r²SCAN run on Mn4TiSc (F-43m) (remark: doubtful) finished: lowest optical phonon at the zone centre (negative if imaginary) = 191.3 cm⁻¹
rev-vdW-DF2 run on NbTaSe (P4/nmm) finished: volume = 18.8 Å³/atom
r2SCAN+rVV10 run on Fr3PaSe4 (Cmmm) finished: hole mass (along b) = 0.75 m_e, hole mass (along a) = 1.2 m_e, hole mass (along c) = 1.3 m_e
r²SCAN run on cubic VSrO3, (210)-oriented surface finished: surface energy = 1.21 J/m2